Benchmark for TaN (P-62m)

Heat capacity at 300 K: calculated: a learned potential, quasi-harmonic to first order, at constant pressure, on a structure that the potential relaxed and DFT didn't 36 J/(K mol TaN) | expt.: 41 J/(mol K) (heat capacity, ε, hexagonal)
Thermal expansion at 300 K: calculated: a learned potential, quasi-harmonic to first order, on a structure that the potential relaxed and DFT didn't 3.8 10⁻⁶/K | expt.: 3.2 10⁻⁶/K (ε, hexagonal)